Computed values

r2SCAN predicts that BaSrPd$_{2}$Ga$_{2}$ [P$\bar{3}$m1, No. 164] has a Ba-site V$_{zz}$ of -12.6 ×10²¹ V/m², a Ba quadrupolar asymmetry parameter η$_{Q}$ of 0.00, an abs(C$_{Q}$) for Ba of 71.9 MHz, a highest NQR transition frequency for Ba of 36.0 MHz, a Sr-site V$_{zz}$ of -3.89 ×10²¹ V/m² and a Sr quadrupolar asymmetry parameter η$_{Q}$ of 0.00.

r²SCAN with HSE06 band edges predicts that As substituting for Ge (AsGe) in potassium germyl [P2$_{1}$/m, No. 11] (in equilibrium with the host's decomposition products) has a defect formation energy with E$_{F}$ halfway between the VBM and CBM of 1.19 eV.

r²SCAN+rVV10 predicts that the cubic InSb(110)/cubic SrO(100) interface has an interfacial work of separation of 0.426 J/m^2, a minimum distance across the interface d$_{min}$ of 2.19 Å and an interface dipole Δ of 2.01 eV.

r2SCAN gives Sr$_{2}$CdRuO$_{6}$ [C2/m, No. 12] a Bader partial charge averaged over Sr sites of 1.64 e, a Bader partial charge averaged over Cd sites of 1.35 e, a Bader partial charge averaged over Ru sites of 2.25 e and a Bader partial charge averaged over O sites of -1.15 e.